compound & space group & method & result \\
\hline
trigonal W-Ta compound W$_2$Ta & P$\bar{3}$m1 & DFT-PBE & cell volume V (3 atoms) 50.18 Å³ \\
ScNbOS2 & R-3m & DFT (r2SCAN) & cell volume V (hexagonal axes, Z = 6) 487.2 Å³ \\
SrPb3Cu2O4F4 & Amm2 & DFT (r2SCAN) & cell volume V 417.7 Å³; number of formula units Z 2 \\
Cd3ZnS4 & R-3m & DFT-PBEsol & cell volume V (hexagonal axes) 449.8 Å³; number of formula units Z 3 \\
triclinic C$_{16}$H$_{28}$Cl$_2$N$_4$PdS$_2$ & P$\bar{1}$ & r2SCAN+rVV10 & cell volume V (Z = 1) 521.0 Å³ \\
monoclinic MoSnS$_3$Se & Pm & r2SCAN+rVV10 & cell volume V 131.8 Å³; number of atoms in the cell 6; volume per atom 21.96 Å³ \\
rhombohedral Sc-Ir compound Sc$_4$Ir$_3$ & R$\bar{3}$m & DFT (r2SCAN) & cell volume V (hexagonal axes) 390.4 Å³; number of formula units Z 3 \\
Mg2AuAg & Fm-3m & revPBE & cell volume V 299.5 Å³; number of atoms in the cell 16 \\
Zr2S2SeTe & P3m1 & optB88-vdW & cell volume V 153.1 Å³; number of formula units Z 1 \\
cubic Al-Co compound AlCo$_3$ & Pm$\bar{3}$m & SCAN & cell volume V (4 atoms) 46.05 Å³ \\
hexagonal titanium aluminum carbide (Ti$_3$Al$_3$C$_5$) & P6$_3$/mmc & DFT (r2SCAN) & cell volume V 234.1 Å³; number of atoms in the cell 22 \\
tetragonal La-Y-Al-Ga compound La$_2$Y$_2$AlGa$_3$ & P$\bar{4}$m2 & DFT (r2SCAN) & cell volume V 199.4 Å³; number of atoms in the cell 8 \\
HfZr3CN3 & P4mm & DFT-PBEsol & cell volume V 95.43 Å³; number of formula units Z 1; volume per atom 11.93 Å³ \\
orthorhombic Y-Cu-Ga compound YCu$_3$Ga$_2$ & Cmmm & DFT (LDA) & cell volume V 176.5 Å³; number of atoms in the cell 12 \\
trigonal Li$_4$Mg$_2$ON$_2$ & P$\bar{3}$m1 & DFT (r2SCAN) & cell volume V 87.93 Å³; number of atoms in the cell 9 \\
orthorhombic Ta-Nb compound Ta$_5$Nb$_4$ & Fmmm & DFT (r2SCAN) & cell volume V (36 atoms) 648.7 Å³ \\
MgZrSe2 & P63/mmc & MACE-MPA-0+D3(BJ) (machine-learned potential) & cell volume V (8 atoms) 158.4 Å³; volume per atom 19.80 Å³ \\
tetragonal yttrium nickel arsenide (YNiAs) & P4/nmm & DFT-PBE & cell volume V (6 atoms) 108.1 Å³; volume per atom 18.02 Å³ \\
cubic Cs$_2$SnF$_6$ (cesium hexafluorostannate(IV)) & Fm$\bar{3}$m & DFT-PBEsol & cell volume V 765.1 Å³; number of atoms in the cell 36 \\
orthorhombic calcium magnesium oxide (Ca$_3$MgO$_4$) & Cmmm & MACE-MPA-0 (machine-learned potential) & cell volume V (Z = 2) 209.0 Å³; volume per atom 13.06 Å³ \\
CaZrTi2O7 & C2 & r2SCAN-L & cell volume V 310.1 Å³; number of atoms in the cell 22; volume per atom 14.10 Å³ \\
tetragonal La$_2$PdZnAs$_2$O$_2$ & P$\bar{4}$m2 & hybrid DFT (HSE06) & cell volume V (8 atoms) 150.4 Å³ \\
WVO4 & Cmmm & DFT-PBE & cell volume V 130.3 Å³; number of atoms in the cell 12 \\
tetragonal MnSi$_2$ (manganese disilicide) & I4/mmm & r2SCAN+rVV10 & cell volume V (Z = 2) 69.42 Å³ \\